r²SCAN gives Rh3BSb (P-1) a partial DOS of Rh 4d states at EF per eV and Rh atom of 0.41, a partial DOS of B 2p states at EF per eV and B atom of 0.058, a partial DOS of Sb 5s states at EF per eV and Sb atom of 0.037 and a partial DOS of Sb 5p states at EF per eV and Sb atom of 0.16.

r²SCAN gives Ta2RhPt (P4/mmm) a partial DOS of Ta 5d states at EF per eV and Ta atom of 0.82, a partial DOS of Rh 4d states at EF per eV and Rh atom of 0.33 and a partial DOS of Pt 5d states at EF per eV and Pt atom of 0.19.

r²SCAN gives CrBAsO (Pmc21) a partial DOS of Cr 3d states at EF per eV and Cr atom of 0.25, a partial DOS of B 2p states at EF per eV and B atom of 0.033, a partial DOS of As 4s states at EF per eV and As atom of 0.032, a partial DOS of As 4p states at EF per eV and As atom of 0.16 and a partial DOS of O 2p states at EF per eV and O atom of 0.008.

r²SCAN gives HfNb2 (I4/mmm) a partial DOS of Hf 5d states at EF per eV and Hf atom of 1.20 and a partial DOS of Nb 4d states at EF per eV and Nb atom of 1.15.

r²SCAN gives Zr2Pt9Ag (P4/mmm) a partial DOS of Zr 4d states at EF per eV and Zr atom of 0.29, a partial DOS of Pt 5d states at EF per eV and Pt atom of 0.71 and a partial DOS of Ag 4d states at EF per eV and Ag atom of 0.18.

r²SCAN predicts that TiMoB2 (Pmc21) has a partial DOS of Ti 3d states at EF per eV and Ti atom of 0.24, a partial DOS of Mo 4d states at EF per eV and Mo atom of 0.31 and a partial DOS of B 2p states at EF per eV and B atom of 0.033.

r²SCAN gives Rh4ZnGa3 (Pmmm) a partial DOS of Rh 4d states at EF per eV and Rh atom of 0.24, a partial DOS of Zn 3d states at EF per eV and Zn atom of 0.009, a partial DOS of Ga 4s states at EF per eV and Ga atom of 0.013 and a partial DOS of Ga 4p states at EF per eV and Ga atom of 0.089.

r²SCAN gives Sr2CaAu2 (P4/mbm) a partial DOS of Sr 4d states at EF per eV and Sr atom of 0.68, a partial DOS of Ca 3d states at EF per eV and Ca atom of 0.70 and a partial DOS of Au 5d states at EF per eV and Au atom of 0.046.

r²SCAN gives BaY(BO3)2 (C2/c) a partial DOS of Ba 5d states at EF per eV and Ba atom of 0.037, a partial DOS of Y 4d states at EF per eV and Y atom of 0.059, a partial DOS of B 2p states at EF per eV and B atom of 0.004 and a partial DOS of O 2p states at EF per eV and O atom of 0.39.

r²SCAN gives TiAl12 (Im-3) a partial DOS of Ti 3d states at EF per eV and Ti atom of 2.51 and a partial DOS of Al 3p states at EF per eV and Al atom of 0.37.

r²SCAN predicts that La2Ni4Ge3P (P-4m2) has a partial DOS of La 5d states at EF per eV and La atom of 0.67, a partial DOS of La 4f states at EF per eV and La atom of 0.090, a partial DOS of Ni 3d states at EF per eV and Ni atom of 0.62, a partial DOS of Ge 4s states at EF per eV and Ge atom of 0.045, a partial DOS of Ge 4p states at EF per eV and Ge atom of 0.40 and a partial DOS of P 3p states at EF per eV and P atom of 0.23.

r²SCAN gives MgInGaSn (F-43m) a partial DOS of In 5s states at EF per eV and In atom of 0.071, a partial DOS of In 5p states at EF per eV and In atom of 0.36, a partial DOS of Ga 4s states at EF per eV and Ga atom of 0.085, a partial DOS of Ga 4p states at EF per eV and Ga atom of 0.17, a partial DOS of Sn 5s states at EF per eV and Sn atom of 0.046 and a partial DOS of Sn 5p states at EF per eV and Sn atom of 0.28.

r²SCAN predicts that HfZr2NiAg2Al3 (Amm2) has a partial DOS of Hf 5d states at EF per eV and Hf atom of 0.76, a partial DOS of Zr 4d states at EF per eV and Zr atom of 0.82, a partial DOS of Ni 3d states at EF per eV and Ni atom of 0.20, a partial DOS of Ag 4d states at EF per eV and Ag atom of 0.099 and a partial DOS of Al 3p states at EF per eV and Al atom of 0.21.

r²SCAN predicts that Ti4AlCN2 (P63/mmc) has a partial DOS of Ti 3d states at EF per eV and Ti atom of 0.71, a partial DOS of Al 3p states at EF per eV and Al atom of 0.079, a partial DOS of C 2p states at EF per eV and C atom of 0.19 and a partial DOS of N 2p states at EF per eV and N atom of 0.087.

r²SCAN gives CaNi2Si3 (C2/m) a partial DOS of Ca 3d states at EF per eV and Ca atom of 0.20, a partial DOS of Ni 3d states at EF per eV and Ni atom of 0.24 and a partial DOS of Si 3p states at EF per eV and Si atom of 0.17.

r2SCAN+rVV10 predicts that 2H-NbS2 (P63/mmc) has a partial DOS of Nb 4d states at EF per eV and Nb atom of 1.33 and a partial DOS of S 3p states at EF per eV and S atom of 0.24.